Y3RuPt2InSn2 (Amm2)
functional: r²SCAN
Fermi-level density of states g(E_F) in the presence of SOC: 0.67 per eV per atom

rhombohedral Mg2AgAu4Al (R-3m)
functional: r²SCAN
Fermi-level density of states g(E_F) in the presence of SOC: 0.26 per eV per atom

tetragonal Pd4Pt5Ge4 (I4/m)
functional: r²SCAN
Fermi-level density of states g(E_F) in the presence of SOC: 0.37 per eV per atom

monoclinic Sc8Ga2Bi (C2/m)
functional: r²SCAN
Fermi-level density of states g(E_F) in the presence of SOC: 0.75 per eV per atom

tetragonal Ta4VW5 (P4/mmm)
functional: r²SCAN
Fermi-level density of states g(E_F) in the presence of SOC: 0.79 per eV per atom
cohesive energy with SOC: 7.34 eV atom⁻¹

cubic TiTcRhSn (F-43m)
functional: r²SCAN
Fermi-level density of states g(E_F) in the presence of SOC: 0.03 per eV per atom

Pd5Au4Zn (P4/mmm)
functional: r²SCAN
Fermi-level density of states g(E_F) in the presence of SOC: 0.42 per eV per atom

tetragonal KIrSi (P4/nmm)
functional: r2SCAN+rVV10
Fermi-level density of states g(E_F) in the presence of SOC: 0.15 per eV per atom
cohesive energy with SOC: 4.65 eV atom⁻¹

orthorhombic Mn2Ir (Pnma)
functional: r²SCAN
Fermi-level density of states g(E_F) in the presence of SOC: 0.46 per eV per atom
cohesive energy with SOC: 4.68 eV atom⁻¹

orthorhombic Ir3Si4 (Pnma)
functional: r²SCAN
Fermi-level density of states g(E_F) in the presence of SOC: 0.11 per eV per atom
cohesive energy with SOC: 6.08 eV atom⁻¹

Ca3UHf2N6 (C2/m)
functional: r²SCAN
Fermi-level density of states g(E_F) in the presence of SOC: 0.27 per eV per atom

Co2Ni6Pt (C2/m)
functional: r²SCAN
Fermi-level density of states g(E_F) in the presence of SOC: 0.94 per eV per atom
cohesive energy with SOC: 4.67 eV atom⁻¹

Sc2Pd5Sn (Pbam)
functional: r²SCAN
Fermi-level density of states g(E_F) in the presence of SOC: 0.60 per eV per atom

tetragonal HfPt9Sn2 (P4/mmm)
functional: r²SCAN
Fermi-level density of states g(E_F) in the presence of SOC: 0.29 per eV per atom

orthorhombic Hf2NiIr5 (Pbam)
functional: r²SCAN
Fermi-level density of states g(E_F) in the presence of SOC: 0.59 per eV per atom
cohesive energy with SOC: 6.85 eV atom⁻¹

tetragonal La2Pd4Ga3Bi (P-4m2)
functional: r²SCAN
Fermi-level density of states g(E_F) in the presence of SOC: 0.55 per eV per atom

orthorhombic La3CuAu3 (Imm2)
functional: r²SCAN
Fermi-level density of states g(E_F) in the presence of SOC: 0.75 per eV per atom

rhombohedral Hf2Pt3Au3 (R32)
functional: r²SCAN
Fermi-level density of states g(E_F) in the presence of SOC: 0.40 per eV per atom

rhombohedral Mg4PdAu3 (R-3m)
functional: r²SCAN
Fermi-level density of states g(E_F) in the presence of SOC: 0.24 per eV per atom

monoclinic Sc8SiTe3 (Pm)
functional: r²SCAN
Fermi-level density of states g(E_F) in the presence of SOC: 0.57 per eV per atom

MgZrAu2 (P4/mmm)
functional: r²SCAN
Fermi-level density of states g(E_F) in the presence of SOC: 0.47 per eV per atom

orthorhombic Ir4ZnB3 (Pmmm)
functional: r²SCAN
Fermi-level density of states g(E_F) in the presence of SOC: 0.29 per eV per atom
cohesive energy with SOC: 5.98 eV atom⁻¹

tetragonal LaIrPdGe2 (P4/nmm)
functional: r²SCAN
Fermi-level density of states g(E_F) in the presence of SOC: 0.54 per eV per atom

Ba3Pt2In9 (Immm)
functional: r²SCAN
Fermi-level density of states g(E_F) in the presence of SOC: 0.48 per eV per atom